First-principles data

Compound & Space group & Theory & Result \\
\hline
AcLaTl2Se4 & #10 & DFT-r2SCAN & unit-cell volume (Z = 1) 268.0 Å³ \\
HgBeSe2 & #29 & r²SCAN+rVV10 & unit-cell volume (Z = 8) 705.6 Å³ \\
Ag8TeSe3 & #1 & DFT-r2SCAN & unit-cell volume 251.1 Å³; number of atoms in the cell 12 \\
In4B3N6P & R3m & DFT-r2SCAN & unit-cell volume (hexagonal axes, 42 atoms) 518.5 Å³ \\
Rb2Zr2S3 & R-3m & rev-vdW-DF2 & unit-cell volume (hexagonal axes) 560.1 Å³; number of atoms in the cell 21; volume per atom 26.67 Å³ \\
TiTa2Nb5 & I4/mmm & DFT-r2SCAN & unit-cell volume (Z = 2) 287.2 Å³ \\
Th2BiPTe2 & #115 & SevenNet-0 (machine-learned potential) & unit-cell volume (Z = 1) 172.8 Å³; volume per atom 28.80 Å³ \\
InAlN2 & #156 & CHGNet 0.3.0 (machine-learned potential) & unit-cell volume 53.10 Å³; number of formula units Z 1 \\
FeCo4Pd3B8 & P1 & DFT-PBEsol & unit-cell volume 136.7 Å³; number of formula units Z 1; volume per atom 8.543 Å³ \\
thortveitite (scandium pyrosilicate) & - & DFT-PBEsol & unit-cell volume 253.0 Å³; number of atoms in the cell 22 \\
Mg3Sc4Ir & P4/mmm & SevenNet-l3i5 (machine-learned potential) & unit-cell volume 173.4 Å³; number of formula units Z 1 \\
TiV2 & Cmmm & DFT-r2SCAN & unit-cell volume (Z = 4) 174.6 Å³; volume per atom 14.55 Å³ \\
Li2TaNbSe6 & #146 & DFT-PBE & unit-cell volume (hexagonal axes) 688.4 Å³; number of formula units Z 3; volume per atom 22.95 Å³ \\
In2GaN3 & #8 & DFT-PBEsol & unit-cell volume (24 atoms) 336.4 Å³ \\
C14H10Br2HgN4S2 & #15 & r²SCAN+rVV10 & unit-cell volume (132 atoms) 1728 Å³ \\
Zr5TiN6 & #193 & DFT-r2SCAN & unit-cell volume 279.8 Å³; number of atoms in the cell 24 \\
OsF5 & C2221 & r²SCAN+rVV10 & unit-cell volume (24 atoms) 312.2 Å³; volume per atom 13.01 Å³ \\
Zr6WPt & #139 & DFT-PBEsol & unit-cell volume (16 atoms) 319.7 Å³; volume per atom 19.98 Å³ \\
CdMnO3 & #62 & r²SCAN+U & unit-cell volume (20 atoms) 206.0 Å³ \\
Rb6Cl2IBr3 & #5 & DFT-r2SCAN & unit-cell volume 989.3 Å³; number of atoms in the cell 24; volume per atom 41.22 Å³ \\
ZnS (zinc monosulfide) & #156 & SevenNet-0 (machine-learned potential) & unit-cell volume 405.0 Å³; number of formula units Z 10; volume per atom 20.25 Å³ \\
Ba4Nd2Cu2O9 & P-4n2 & DFT-r2SCAN & unit-cell volume (Z = 2) 555.2 Å³ \\
Mg2Ti3O8 & #186 & DFT-r2SCAN & unit-cell volume 283.1 Å³; number of formula units Z 2; volume per atom 10.89 Å³ \\
LiLaTe2 & #164 & DFT-r2SCAN & unit-cell volume 128.0 Å³; number of atoms in the cell 4 \\
Zr3TiN4 & #164 & DFT-r2SCAN & unit-cell volume (8 atoms) 91.28 Å³ \\
LaNCl & #12 & r²SCAN+rVV10 & unit-cell volume 241.3 Å³; number of formula units Z 4 \\
Mg3SbAs5 & #9 & DFT-r2SCAN & unit-cell volume (36 atoms) 819.6 Å³ \\
Zr3RhPd2Al3 & #189 & DFT-PBEsol & unit-cell volume 155.0 Å³; number of formula units Z 1 \\
NaCu2ScF8 & #12 & r²SCAN+U & unit-cell volume (Z = 2) 300.7 Å³ \\
YNiGe3 & #65 & HSE06+D3 & unit-cell volume (20 atoms) 339.2 Å³ \\
Ir3Te5Se & Cm & PET-MAD-S 1.6 (machine-learned potential) & unit-cell volume (Z = 2) 424.0 Å³; volume per atom 23.55 Å³ \\
ilmenite-type ZnSnO3 & R-3 & PET-MAD-S 1.6 (machine-learned potential) & unit-cell volume (hexagonal axes) 341.9 Å³; number of formula units Z 6; volume per atom 11.40 Å³ \\